Simulation summary

Crystal  Symmetry  Method  Result
NbCuZnGa  Pmmm  r²SCAN  unscreened intraband plasma energy 4.49 eV; minimum Drude plasma frequency over polarization directions 3.93 eV; energy of the lowest plasmon mode 15.94 eV; solar energy absorption of an opaque layer 52 %; fraction of daylight transmitted by a 10-nm-thick film 33 %; width of the photon-energy range with hyperbolic dispersion 0.00 eV
Ca-Cu-Sn compound Ca2CuSn3  Pmm2  r²SCAN  unscreened intraband plasma energy 3.12 eV; minimum Drude plasma frequency over polarization directions 2.82 eV; energy of the lowest plasmon mode 12.56 eV; solar energy absorption of an opaque layer 52 %; fraction of daylight transmitted by a 10-nm-thick film 21 %; width of the photon-energy range with hyperbolic dispersion 0.05 eV
CuZnGa4  I4/mcm  r²SCAN  unscreened intraband plasma energy 7.02 eV; minimum Drude plasma frequency over polarization directions 6.35 eV; energy of the lowest plasmon mode 14.26 eV; negative of the ratio of the real to the imaginary part of the permittivity at 633 nm 0.80; solar energy absorption of an opaque layer 21 %; fraction of daylight transmitted by a 10-nm-thick film 8 %
Ca-Rh-In compound Ca2RhIn6  P-3m1  r²SCAN  unscreened intraband plasma energy 4.39 eV; minimum Drude plasma frequency over polarization directions 4.19 eV; energy of the lowest plasmon mode 11.73 eV; negative of the ratio of the real to the imaginary part of the permittivity at 633 nm 0.69; solar energy absorption of an opaque layer 32 %; fraction of daylight transmitted by a 10-nm-thick film 27 %
Ag-Au compound Ag2Au  C2/m  r²SCAN  unscreened intraband plasma energy 8.10 eV; minimum Drude plasma frequency over polarization directions 7.65 eV; negative of the ratio of the real to the imaginary part of the permittivity at 633 nm 4.2; solar energy absorption of an opaque layer 15 %; fraction of daylight transmitted by a 10-nm-thick film 55 %; width of the photon-energy range with hyperbolic dispersion 0.00 eV
L21 Ni2ZrSn  -  r²SCAN  unscreened intraband plasma energy 3.99 eV; energy of the lowest plasmon mode 16.10 eV; solar energy absorption of an opaque layer 52 %; fraction of daylight transmitted by a 10-nm-thick film 26 %; average interband contribution to Im(ε) in the 800–2500 nm range 20
Ca-Pd-Pt-Ag compound Ca4Pd2PtAg  R-3m  r²SCAN  unscreened intraband plasma energy 4.62 eV; energy of the lowest plasmon mode 9.99 eV; negative of the ratio of the real to the imaginary part of the permittivity at 633 nm 1.3; solar energy absorption of an opaque layer 33 %; fraction of daylight transmitted by a 10-nm-thick film 43 %; width of the photon-energy range with hyperbolic dispersion 0.00 eV
KMo3S3 (potassium molybdenum sulfide)  P6_3/m  r2SCAN+rVV10  unscreened intraband plasma energy 1.89 eV; minimum Drude plasma frequency over polarization directions 0.04 eV; energy of the lowest plasmon mode 0.86 eV; interband absorption onset energy 2.04 eV; transparency bandwidth above the plasmon resonance 1.18 eV; solar energy absorption of an opaque layer 64 %
Ni2IrGa  P4/mmm  r²SCAN  unscreened intraband plasma energy 5.20 eV; minimum Drude plasma frequency over polarization directions 5.06 eV; energy of the lowest plasmon mode 18.18 eV; negative of the ratio of the real to the imaginary part of the permittivity at 633 nm 0.10; solar energy absorption of an opaque layer 35 %; fraction of daylight transmitted by a 10-nm-thick film 20 %
Hf-Zr-Sn compound Hf2ZrSn  Cmcm  r²SCAN  unscreened intraband plasma energy 2.68 eV; minimum Drude plasma frequency over polarization directions 2.10 eV; energy of the lowest plasmon mode 15.93 eV; solar energy absorption of an opaque layer 46 %; fraction of daylight transmitted by a 10-nm-thick film 25 %; width of the photon-energy range with hyperbolic dispersion 0.00 eV
LaCrGe3 (lanthanum chromium germanide)  P6_3/mmc  r²SCAN  unscreened intraband plasma energy 2.14 eV; minimum Drude plasma frequency over polarization directions 1.40 eV; energy of the lowest plasmon mode 15.39 eV; solar energy absorption of an opaque layer 46 %; fraction of daylight transmitted by a 10-nm-thick film 16 %; width of the photon-energy range with hyperbolic dispersion 0.00 eV
Mg5Cu6Zn  Immm  r²SCAN  unscreened intraband plasma energy 7.33 eV; minimum Drude plasma frequency over polarization directions 6.65 eV; energy of the lowest plasmon mode 12.29 eV; negative of the ratio of the real to the imaginary part of the permittivity at 633 nm 0.51; solar energy absorption of an opaque layer 20 %; fraction of daylight transmitted by a 10-nm-thick film 19 %
LaPtGaAl2  I4mm  r²SCAN  unscreened intraband plasma energy 4.38 eV; minimum Drude plasma frequency over polarization directions 3.61 eV; energy of the lowest plasmon mode 13.75 eV; negative of the ratio of the real to the imaginary part of the permittivity at 633 nm 0.24; solar energy absorption of an opaque layer 40 %; fraction of daylight transmitted by a 10-nm-thick film 25 %
YSc2AuN (yttrium scandium gold nitride)  P4/mmm  r²SCAN  unscreened intraband plasma energy 2.44 eV; minimum Drude plasma frequency over polarization directions 1.95 eV; energy of the lowest plasmon mode 12.65 eV; solar energy absorption of an opaque layer 56 %; fraction of daylight transmitted by a 10-nm-thick film 34 %; width of the photon-energy range with hyperbolic dispersion 0.00 eV
ordered Sr0.5Ca0.5CuGa  P-3m1  r²SCAN  unscreened intraband plasma energy 5.43 eV; minimum Drude plasma frequency over polarization directions 3.87 eV; energy of the lowest plasmon mode 3.36 eV; transparency bandwidth above the plasmon resonance 0.00 eV; negative of the ratio of the real to the imaginary part of the permittivity at 633 nm 1.6; solar energy absorption of an opaque layer 29 %
Sc-Co-Pd compound Sc3CoPd  Fmmm  r²SCAN  unscreened intraband plasma energy 1.99 eV; minimum Drude plasma frequency over polarization directions 1.71 eV; energy of the lowest plasmon mode 11.95 eV; solar energy absorption of an opaque layer 46 %; fraction of daylight transmitted by a 10-nm-thick film 27 %; width of the photon-energy range with hyperbolic dispersion 0.00 eV